DFT results

monoclinic Sc₂MgAu₆ [No. 12] by r2SCAN meta-GGA → Sc 3d electron count per atom (filled states) 1.9, occupied Sc 3d band centre relative to EF -2.58 eV, Au 5d electron count per atom (filled states) 9.7, occupied Au 5d band centre relative to EF -4.80 eV
trigonal AlV₂F₉ [No. 164] by r2SCAN+U → mean combined spin moment of each V atom and the polarization it induces 2 μB
orthorhombic Zn₂InOF₅ [No. 35] by r2SCAN+rVV10 → calculated band gap 2.41 eV
monoclinic Na₂YScSeS₃ [No. 6] by r2SCAN meta-GGA → atomic volume 22.1 Å³ per atom
TlGa3Te4S4 [P1] by PET-OMat-S (machine-learned potential) → atomic volume 28.0 Å³ per atom
Cs2PtI6 [Fm-3m] by r2SCAN+SOC (remark: The undoped crystal's own electrons and holes change the coefficient by 10 μV/K or more up to 10¹⁹ per cm³ at 600 K and up to 10²⁰ at 900 K, and the second set's often at heavier doping and lower temperature too. Those values, of which some even have their sign reversed, hang on the gap, and on giving electrons and holes the same relaxation time. r2SCAN usually makes a gap too narrow. HSE06 gives these bands a gap of 1.04 eV) → intrinsic Seebeck coefficient at 300 K -441 μV/K, intrinsic Seebeck coefficient at 600 K -268 μV/K, intrinsic Seebeck coefficient at 900 K -205 μV/K
rhombohedral ScInSeS [No. 160] by r2SCAN meta-GGA → position of the strongest infrared absorption band 233 cm^-1, band strength A of the most intense IR absorption 1411 km/mol, sum of IR intensities 2631 km/mol, wavenumber of the highest-lying longitudinal polar phonon 340 cm^-1
orthorhombic TaNiPt₂(012) slab [No. 59], spin polarization neglected by r2SCAN meta-GGA → WF 5.08 eV
Sc5PdPt4 [P4/mmm] by r2SCAN meta-GGA → absorptive part of the interband relative permittivity at 3 eV 2.8, absorptive part of the interband relative permittivity at 5 eV 19
Sc3Pt2Sn3 [P-62m] by r2SCAN meta-GGA → spectral width of the hyperbolic regime 0.00 eV, interband ε2 averaged over 800–2500 nm 46
monoclinic NaBaSbSe₃ [No. 14] by a photodiode's simulation (drift-diffusion, with HSE06's gap and AMSET on r2SCAN's bands) → photodetector bandwidth 0.98 GHz, bandwidth × quantum efficiency 0.98 GHz, photodiode saturation current density 52.7 A/cm², quantum efficiency under 355 nm illumination 100 %
rhombohedral Y₃Zn₈In [No. 160] by r2SCAN meta-GGA → absorptive part of the interband relative permittivity at 3 eV 9.6, absorptive part of the interband relative permittivity at 5 eV 7.0
hexagonal SrFe₁₂O₁₉ [No. 194] by r2SCAN meta-GGA → μ_0M (r2SCAN) 0.67 T, self-consistent r2SCAN anisotropy field 1.5 T, theoretical limit of the maximum energy product (self-consistent r2SCAN) 90 kJ/m³, magnetic hardness parameter κ (self-consistent r2SCAN) 1.04
orthorhombic HfTi₆In₅ [No. 71] by r2SCAN meta-GGA → principal EFG component Vzz at the Hf site -19.4 ×10²¹ V/m², EFG asymmetry (Hf) 0.57, abs(CQ) for Hf 1584 MHz, maximum hafnium nuclear quadrupole resonance (NQR) frequency 328 MHz
orthorhombic TlGa₄I₅ [No. 71] by r2SCAN+rVV10 → I 5p electron count per atom (filled states) 5.1, mean energy of the filled iodine 5p states measured from the valence band edge -2.65 eV
hexagonal SmCuPb(101̄2) slab [No. 186] by BEEF-vdW, on RPBE's structures → BEEF-vdW-computed energy of adsorption for OH -2.00 eV, Cl adsorption energy (BEEF-vdW) -2.70 eV, ΔE_Cl* − ΔE_OH* (BEEF-vdW) -0.70 eV
orthorhombic Sc₆MgPt₅ [No. 71] by r2SCAN meta-GGA → unscreened Drude plasma frequency ħω_p 3.86 eV, smallest principal value of unscreened ħω_p 3.08 eV, lowest-energy plasmon 12.42 eV, plasmonic FOM (−Re ε/Im ε) at 633 nm 0.58, solar absorptance αs (opaque) 39 %, VLT (10 nm film) 49 %
tetragonal Hg₂CdZnS₄ [No. 121], N incorporated on the S sublattice, in the growth environment that most promotes this defect by r2SCAN with HSE06 band edges (remark: further charges may be stable) → formation energy at the VBM for charge state +3 3.06 eV, formation energy at the VBM for charge state +2 3.35 eV, formation energy at the VBM for charge state +1 3.81 eV, formation energy at the VBM for charge state -1 4.66 eV
hexagonal LuCuO₂ [No. 194] by r2SCAN meta-GGA → Lu RMS displacement per axis at 0 K 0.032 Å, Cu RMS displacement per axis at 0 K 0.051 Å, O RMS displacement per axis at 0 K 0.053 Å
tetragonal Sr₄Ag₂Mn₃O₈Se₂ [No. 139] by r2SCAN meta-GGA → C11 176 GPa, C12 99.8 GPa, C13 70.7 GPa, C33 129 GPa, C44 55.3 GPa, C66 91.7 GPa
orthorhombic SrNiIr [No. 74] by r2SCAN meta-GGA → G 47.3 GPa, E-modulus 125 GPa, Poisson ratio (ν) 0.33, theoretical density 10.5 g/cm3, bulk modulus (K) 118 GPa, A^U 0.17
InAlAs2 [R3m] by r2SCAN+rVV10 → incompressibility 68 GPa
tetragonal RbCuO [No. 139] by r2SCAN meta-GGA → calculated direct gap Eg,dir 1.515 eV
monoclinic C₁₂H₉ClN₄O₃ [No. 9] by r2SCAN+rVV10 → formation energy -0.09 eV atom⁻¹
orthorhombic CdTiO₃ [No. 26] by r2SCAN meta-GGA → m*h,b 2.4 m_e, effective mass of holes in the c direction 3.9 m_e, hole mass along the a-axis 4.5 m_e
hexagonal La₃CoGa₃Si₂ [No. 189] by r2SCAN meta-GGA → electronic DOS at the Fermi energy 0.28 per eV per atom
a-Ta₀.₆₅N₀.₃₅ by r2SCAN meta-GGA (remark: a learned potential made the glass; some cells are partly ordered; this method failed its lab check) → total thermal conductivity κ_tot at 100 K 1.46 W m-1 K-1, total thermal conductivity κ_tot at 150 K 2.04 W m-1 K-1, total thermal conductivity κ_tot at 200 K 2.59 W m-1 K-1, total thermal conductivity κ_tot at 250 K 3.12 W m-1 K-1, total thermal conductivity κ_tot at 400 K 4.67 W m-1 K-1, total thermal conductivity κ_tot at 500 K 5.71 W m-1 K-1
tetragonal Y₂Co₂B₂CN [No. 99] by r2SCAN meta-GGA → nearest-neighbour B–N distance 1.48 Å, nearest-neighbour B–C distance 1.53 Å, nearest-neighbour Co–B distance 2.08 Å, nearest-neighbour Y–N distance 2.38 Å, nearest-neighbour Y–C distance 2.42 Å
tetragonal CeCo₄B₄ [No. 137] by r2SCAN meta-GGA → formation energy -0.39 eV atom⁻¹
tetragonal Ni₂O(PO₄) [No. 141] by r2SCAN+U → theoretical density 4.54 g/cm3
cubic NbMn₄Zn [No. 216] by r2SCAN meta-GGA → Re(ε) at 633 nm -5.7, ε2 at 633 nm 35
orthorhombic PtGeSe [No. 29] by rev-vdW-DF2 → net spin moment 0.00 μB/atom